Simulation summary

According to DFT (PBEsol), Ca3InO (Pm-3m) has a volume of the conventional unit cell of 112.4 Å³, a number of formula units Z of 1 and a volume per atom of 22.47 Å³.
At the r2SCAN meta-GGA level, LaY3S6 (P21/m) shows a unit cell volume (Z = 2) of 481.8 Å³.
At the r2SCAN meta-GGA level, Ca4BiTe2Br (I4/mmm) shows a cell volume of 518.6 Å³ and a number of formula units Z of 2.
At the DFT (PBEsol) level, HgInSe (P-6m2) shows a unit cell volume of 184.8 Å³ and a number of atoms in the cell of 6.
At the r2SCAN+rVV10 level, C10H12N4O5S2Zn (C2/c, no. 15) shows a conventional cell volume of 1380 Å³ and a number of atoms in the cell of 136.
At the PET-MAD-S 1.6 (machine-learned potential) level, PdPt3Hf2 (P4mm, no. 99) shows a unit cell volume of 102.7 Å³ and a number of atoms in the cell of 6.
According to DFT-LDA, YZn2 (Fd-3m, no. 227) has a cell volume of 418.7 Å³ and a number of atoms in the cell of 24.
According to r2SCAN meta-GGA, Sc7BCl12 (R3, no. 146) has a cell volume V (hexagonal axes) of 1323 Å³ and a number of formula units Z of 3.
At the DFT (PBEsol) level, Ga2SSe2 (Cm, no. 8) (remark: doubtful: it relaxed to a cell whose proportions differ from the given one's by over 8%) shows a volume of the unit cell (Z = 2) of 236.6 Å³ and a volume per atom of 23.66 Å³.
According to PET-OMAD-S (machine-learned potential), HgPb3Te4 (P1, no. 1) has a cell volume (Z = 2) of 522.4 Å³.
At the DFT (PBEsol) level, HfNb3Si2C6 (P3m1) shows a unit cell volume (12 atoms) of 156.0 Å³.
At the r2SCAN meta-GGA level, Ga2Si2O7 (P2_1/c, no. 14) shows a unit cell volume (Z = 2) of 241.3 Å³.
At the HISS level, antifluorite Be2Si shows a cell volume of 146.4 Å³, a number of formula units Z of 4 and a volume per atom of 12.20 Å³.
At the r2SCAN+SOC level, BaTi2P2 (I4/mmm) shows a unit cell volume (10 atoms) of 221.9 Å³.
According to PET-OMat-S (machine-learned potential), AlGa3N4 (Pm) has a volume of the unit cell (8 atoms) of 91.72 Å³.
According to DFT (PBE), PbMgNa2 (P6_3/mmc, no. 194) has a volume of the unit cell (Z = 2) of 235.8 Å³.
According to r2SCAN+rVV10, PuCuBaSe4 (P2_1/m, no. 11) has a volume of the unit cell (Z = 2) of 353.5 Å³.
At the DFT-LDA level, Sc2GeSiO7 (Cm, no. 8) shows a cell volume (22 atoms) of 256.0 Å³.
According to r2SCAN+D3(BJ), ordered In0.5Ga0.5Te (P3m1, no. 156) has a volume of the unit cell of 264.4 Å³ and a number of atoms in the cell of 8.
According to r2SCAN meta-GGA, HgY (Pm-3m, no. 221) has a volume of the unit cell (Z = 1) of 50.86 Å³.
According to PET-OMat-S (machine-learned potential), Be4CdSSe4 (Imm2, no. 44) has a unit cell volume of 377.2 Å³ and a number of atoms in the cell of 20.
According to r2SCAN+rVV10, Cs3Pr2DyS6 (C2/m) has a unit cell volume of 730.8 Å³ and a number of formula units Z of 2.
At the PET-OMat-S (machine-learned potential) level, MnGa (P213) shows a volume of the conventional unit cell of 111.9 Å³ and a number of formula units Z of 4.
At the DFT (PBEsol) level, Zr4SiN5 (R-3m, no. 166) shows a cell volume V (hexagonal axes) of 331.3 Å³ and a number of atoms in the cell of 30.